1. tetragonal IrRhLa2As2O2 (space group P-4m2): DFT-r2SCAN energy above hull (E_hull) 0.0 meV/atom, cohesive energy 6.09 eV per atom, total DOS at the Fermi energy 0.38 per eV per atom, unrenormalized Sommerfeld coefficient γ0 7.28 mJ/(mol K²), ρ_calc 8.62 g/cm^3, formation energy per atom including spin-orbit coupling -2.108 eV per atom